DFT results

compound  symmetry  system  theory  remark  substitutional energy [eV]
cubic perovskite BaMoO3  Pm-3m  Ag substituting for Mo, 1 in 8  r²SCAN+rVV10  doubtful  4.08